Calculated properties

r2SCAN, with independent particles gives AuGaSn [P-6m2] an optical constant k of the film at 193 nm of 1.79 and a n_film(193 nm) of 0.76.

r2SCAN+rVV10 with the gap of HSE06, with independent particles predicts that SbOCl [P21/c] has an optical constant k of the film at 193 nm of 1.52 and a n_film(193 nm) of 2.34.

r2SCAN with the gap of HSE06, with independent particles gives SrIrO4 [C2/c] an optical constant k of the film at 193 nm of 0.55 and a n_film(193 nm) of 2.04.

r2SCAN+rVV10, with independent particles gives Sb4Se3 [R-3m] an optical constant k of the film at 193 nm of 1.56 and a n_film(193 nm) of 0.86.